Within r²SCAN, zeta-Ti4N3 is found to have a cell volume V (hexagonal axes, Z = 3) of 225.5 Å³.
Within GGA-PBE, NiScAs in Pnma, #62 is found to have a cell volume (12 atoms) of 185.0 Å³ and a volume per atom of 15.42 Å³.
Within r²SCAN, Bi2Y2Sr9Se9 in C2/m, #12 is found to have a unit cell volume (Z = 2) of 1368 Å³ and a volume per atom of 31.09 Å³.
Within HSE, CdCu2GeSe2Te2 in P1, #1 is found to have a cell volume (Z = 1) of 208.2 Å³.